r2SCAN+rVV10 with HSE06 band edges predicts that P63/mmc Zn(0001) on P63/mmc BN(0001), fit 2 (remark: this method failed a lab check: a barrier's change between two metals on one substrate) has an electron barrier of 2.53 eV and a hole barrier of 2.98 eV.

r²SCAN predicts that Cd2CaRb3F9 in P-3m1 has a mean electron effective mass of 0.54 electron masses.

r²SCAN predicts that NiMgYbH4 in P213 has a vibrational free energy (50 K) of 119 meV/atom, a vibrational free energy (100 K) of 116 meV/atom, a vibrational free energy (200 K) of 106 meV/atom, a vibrational free energy (298 K) of 91 meV/atom, a vibrational free energy (600 K) of 16 meV/atom and a vibrational free energy (1000 K) of -130 meV/atom.

r²SCAN gives Mg6Sb2PN in Fm-3m an electrons per atom (filled shells, N 2p) of 5.0 and a band centre from the valence band top (filled shells, N 2p) of -3.74 eV.